Computed values

With r2SCAN, we obtain for InAgSr2P2H2 in P-4m2, No. 115 a modulus of elasticity in shear of 29 GPa and a tensile modulus of 72 GPa.

With r2SCAN, we obtain for B2SO6 in Ibam, No. 72 (at a temperature of 600 K) a phonon frequency below which 50% of the heat is carried of 135 cm-1 and a phonon frequency below which 90% of the heat is carried of 577 cm-1.

Calculations on MoInO4 in Cmmm, No. 65 with r2SCAN+U yield a volume magnetization μ0M of 0.16 T.

Calculations on CoTi3Zr3SeS in P-6, No. 174 with r2SCAN yield an a-axis lattice constant of 7.070 Å, a unit-cell parameter c of 3.478 Å, a mass density of 6.476 g/cm3 and an avg. NN distance rNN of 2.588 Å.

Calculations on glassy SiAlBOx (Si:Al:B = 56:30:14) with r2SCAN+rVV10 (remark: a learned potential made the glass) yield a specific heat capacity in the harmonic approximation at 100 K of 0.273 J/(g K), a specific heat capacity in the harmonic approximation at 150 K of 0.429 J/(g K), a specific heat capacity in the harmonic approximation at 200 K of 0.562 J/(g K), a specific heat capacity in the harmonic approximation at 250 K of 0.674 J/(g K), a specific heat capacity in the harmonic approximation at 300 K of 0.768 J/(g K) and a specific heat capacity in the harmonic approximation at 400 K of 0.910 J/(g K).

With r2SCAN, we obtain for UY2As3 in I4/mmm, No. 139 a PDOS(EF) of yttrium 4d orbitals per eV per atom of Y of 0.22, a PDOS(EF) of uranium 6d orbitals per eV per atom of U of 0.20, a PDOS(EF) of uranium 5f orbitals per eV per atom of U of 0.92, a PDOS(EF) of arsenic 4s orbitals per eV per atom of As of 0.001 and a PDOS(EF) of arsenic 4p orbitals per eV per atom of As of 0.055.

With r2SCAN, we obtain for Yb4As3 in I-43d, No. 220 an average Bader volume of Yb of 17.0 Å^3 and an average Bader volume of As of 33.3 Å^3.

Calculations on Zn3Mg2S2Te3 in R3m, No. 160 with r2SCAN+rVV10 yield an average volume per atom of 26.1 Å³/atom.

Calculations on C12H17NO4 in P-1, No. 2 with r2SCAN+rVV10 yield an energy above the convex hull of 175 meV atom⁻¹, a cohesive energy per atom of 4.67 eV per atom and a mass density of 1.38 g/cm3.

Calculations on RaLi2P2 in I4/mmm, No. 139 with r2SCAN yield a per-atom electron population of the occupied P(3p) states of 4.5 and a centroid of the occupied P 3p PDOS (E_VBM = 0) of -2.50 eV.

Calculations on ZnRh2V in Pmmm, No. 47 with r2SCAN yield a plasma energy of 2.74 eV, a root-mean-square Fermi velocity of 2.97 ×10⁵ m/s, a bulk resistivity × electron mean free path of 22.0 ×10⁻¹⁶ Ω m², a minimum unscreened plasma frequency of 2.35 eV, an ωp,max of 3.08 eV and an electrical resistivity times electron mean free path (ρ·λ) for transport along the best axis of 16.7 ×10⁻¹⁶ Ω m².

Calculations on Ru2YSi2 in I4/mmm, No. 139 with r2SCAN (remark: without LO-TO splitting) yield a maximum zone-center phonon frequency (no LO-TO splitting) of 400 cm-1.

With r2SCAN+U, we obtain for MgMn2P2O8 in C2, No. 5 an energy above the convex hull of 78 meV atom⁻¹ and a mass density of 3.58 g/cm3.

With r2SCAN+rVV10 with HSE06 band edges, we obtain for a Fe (110)/Ga2O3 (01−12) (corundum type) stack an n-type Schottky barrier of 1.22 eV.

Calculations on Li(NH3)At in P21 with r2SCAN+rVV10 yield an average volume per atom of 16.9 Å³/atom.

Calculations on RhBiO3 in C2/m, No. 12 with r2SCAN yield an average volume per atom of 13.2 Å³/atom.